DFT results

| Crystal | Symmetry | System | Theory | Remark | Sommerfeld coefficient [mJ/(mol K²)] |
|---|---|---|---|---|---|
| Ta3VC4 | Pm-3m | -0.8% uniaxial strain along [001] | PBEsol+DMFT | - | 9.544 |
| MoWCr₂N₄ | P6̄m2 | - | PBEsol+DMFT | - | 19.312 |
| MoW₂Ta₃ | Cmmm | - | PBEsol+DMFT | - | 10.038 |
| Ru₄Fe₄Ir | I4/mmm | - | PBEsol+DMFT | - | 57.915 |
| HfRuTiSi2 | I-4m2 | - | PBEsol+DMFT | - | 7.300 |
| Al₁₀Cu₂MoW₃ | P4/mmm | (001) plane strained biaxially by +0.5% | PBEsol+DMFT | - | 4.53 |
| CoNiAu2Cu2In2 | P-4m2 | 1 + 1 superlattice | PBEsol+DMFT | not the ground state | 19.944 |
| Al₁₂Pt₃Co | P4/mmm | - | PBEsol+DMFT | - | 20.85 |